DFT results

When lanthanum ytterbium oxide (#62) (T/K = 300) is calculated with r²SCAN, the κ_L along a is 2.9 W/m·K, the b-direction phonon thermal conductivity k_ph is 2.8 W/m·K and the κ_L along c is 2.8 W/m·K.
We ran r²SCAN on Mg6SiO8 (#225) (T/K = 300) and found that its κ_lat is 17 W/m·K, its κ_L (isotopically pure) is 18 W/m·K, its phonon thermal conductivity κ_ph in grains of size 100 nm is 11 W/m·K, its lattice contribution to the thermal diffusivity is 5.6 mm²/s, its volumetric heat capacity at constant volume is 3.02 MJ/(m³ K) and its heat-capacity-weighted anharmonic phonon linewidth as a percentage of frequency is 1.0.
When InFeCu2Se4 (#121) (T/K = 300) is calculated with r²SCAN, the κ_L along a is 7.3 W/m·K, the b-direction phonon thermal conductivity k_ph is 7.3 W/m·K and the κ_L along c is 6.9 W/m·K.
We ran r²SCAN on SrZrB2O6 (#148) (T/K = 300) and found that its κ_lat is 4.6 W/m·K, its κ_L (isotopically pure) is 4.7 W/m·K, its phonon thermal conductivity κ_ph in grains of size 100 nm is 3.5 W/m·K, its lattice contribution to the thermal diffusivity is 2.1 mm²/s, its volumetric heat capacity at constant volume is 2.20 MJ/(m³ K) and its heat-capacity-weighted anharmonic phonon linewidth as a percentage of frequency is 2.3.
We ran r²SCAN+U on MoTaMg2O6 (#146) (T/K = 300) and found that its κ_L along a is 8.9 W/m·K, its b-direction phonon thermal conductivity k_ph is 8.9 W/m·K and its κ_L along c is 9.3 W/m·K.
We ran r²SCAN on HoRbO2 (#166) (T/K = 300) and found that its κ_L along a is 10 W/m·K, its b-direction phonon thermal conductivity k_ph is 10 W/m·K and its κ_L along c is 4.7 W/m·K.
We ran r²SCAN on clinopyroxene ZnSiO3 (C2/c) (at 600 K) and found that its κ_L along a is 1.4 W/m·K, its b-direction phonon thermal conductivity k_ph is 1.3 W/m·K and its κ_L along c is 3.3 W/m·K.
When GaZn2CuTe4 (#121) (T/K = 600) is calculated with r²SCAN+rVV10, the κ_L along a is 5.7 W/m·K, the b-direction phonon thermal conductivity k_ph is 5.7 W/m·K and the κ_L along c is 5.7 W/m·K.
When PaS2I (#59) (T/K = 600) is calculated with r²SCAN+rVV10, the κ_lat is 1.7 W/m·K, the κ_L (isotopically pure) is 1.7 W/m·K, the phonon thermal conductivity κ_ph in grains of size 100 nm is 1.4 W/m·K, the lattice contribution to the thermal diffusivity is 1.3 mm²/s, the volumetric heat capacity at constant volume is 1.36 MJ/(m³ K) and the heat-capacity-weighted anharmonic phonon linewidth as a percentage of frequency is 2.5.
We ran r²SCAN on barium yttrium oxide (#227) (T/K = 600) and found that its κ_lat is 4.4 W/m·K, its κ_L (isotopically pure) is 4.4 W/m·K, its phonon thermal conductivity κ_ph in grains of size 100 nm is 3.3 W/m·K, its lattice contribution to the thermal diffusivity is 1.9 mm²/s, its volumetric heat capacity at constant volume is 2.25 MJ/(m³ K) and its heat-capacity-weighted anharmonic phonon linewidth as a percentage of frequency is 4.7.
We ran r²SCAN+U on SnNiMgO4 (#74) (T/K = 600) and found that its κ_L along a is 11 W/m·K, its b-direction phonon thermal conductivity k_ph is 13 W/m·K and its κ_L along c is 10 W/m·K.
When WLuO4 (#13) (T/K = 600) is calculated with r²SCAN+U, the κ_L along a is 3.9 W/m·K, the b-direction phonon thermal conductivity k_ph is 2.5 W/m·K and the κ_L along c is 3.9 W/m·K.
When perovskite samarium chromite (T/K = 300) is calculated with r²SCAN+U, the κ_L along a is 8.7 W/m·K, the b-direction phonon thermal conductivity k_ph is 9.9 W/m·K and the κ_L along c is 9.8 W/m·K.
When chromium niobate (#12) (T/K = 600) is calculated with r²SCAN+U, the κ_lat is 9.7 W/m·K, the κ_L (isotopically pure) is 9.7 W/m·K, the phonon thermal conductivity κ_ph in grains of size 100 nm is 6.6 W/m·K, the lattice contribution to the thermal diffusivity is 3.2 mm²/s, the volumetric heat capacity at constant volume is 3.01 MJ/(m³ K) and the heat-capacity-weighted anharmonic phonon linewidth as a percentage of frequency is 2.3.
When L10 NiCu (P4/mmm) (at 600 K) is calculated with r²SCAN (remark: metallic, and in good metals electrons carry most of the heat; the lattice part leaves out scattering by electrons, so may be too high), the κ_L along a is 9.5 W/m·K, the b-direction phonon thermal conductivity k_ph is 9.5 W/m·K and the κ_L along c is 11 W/m·K.
When CaGaIrO6 (P-31c) (at 600 K) is calculated with r²SCAN, the κ_L along a is 2.6 W/m·K, the b-direction phonon thermal conductivity k_ph is 2.6 W/m·K and the κ_L along c is 1.6 W/m·K.
We ran r²SCAN on ordered Mg0.5Zn0.5S (#33) (T/K = 300) and found that its κ_L along a is 12 W/m·K, its b-direction phonon thermal conductivity k_ph is 13 W/m·K and its κ_L along c is 14 W/m·K.
We ran r²SCAN on PtSi3P2 (P1) (at 600 K) and found that its κ_L along a is 12 W/m·K, its b-direction phonon thermal conductivity k_ph is 13 W/m·K and its κ_L along c is 12 W/m·K.
When Mn3Zn2O8 (#12) (T/K = 600) is calculated with r²SCAN+U, the κ_lat is 6.2 W/m·K, the κ_L (isotopically pure) is 6.2 W/m·K, the phonon thermal conductivity κ_ph in grains of size 100 nm is 4.4 W/m·K, the lattice contribution to the thermal diffusivity is 1.7 mm²/s, the volumetric heat capacity at constant volume is 3.70 MJ/(m³ K) and the heat-capacity-weighted anharmonic phonon linewidth as a percentage of frequency is 3.2.
When lithium iron nitride (#72) (T/K = 300) is calculated with r²SCAN, the κ_L along a is 11 W/m·K, the b-direction phonon thermal conductivity k_ph is 7.8 W/m·K and the κ_L along c is 19 W/m·K.
We ran r²SCAN on CdSiAsP (#9) (T/K = 600) and found that its κ_lat is 4.4 W/m·K, its κ_L (isotopically pure) is 4.4 W/m·K, its phonon thermal conductivity κ_ph in grains of size 100 nm is 1.9 W/m·K, its lattice contribution to the thermal diffusivity is 2.5 mm²/s, its volumetric heat capacity at constant volume is 1.78 MJ/(m³ K) and its heat-capacity-weighted anharmonic phonon linewidth as a percentage of frequency is 2.1.
When GaAgSiS4 (#82) (T/K = 600) is calculated with r²SCAN, the κ_L along a is 1.3 W/m·K, the b-direction phonon thermal conductivity k_ph is 1.3 W/m·K and the κ_L along c is 1.3 W/m·K.
When NaOsO3 (Pnma) (at 300 K) is calculated with r²SCAN, the κ_L along a is 9.8 W/m·K, the b-direction phonon thermal conductivity k_ph is 9.3 W/m·K and the κ_L along c is 9.5 W/m·K.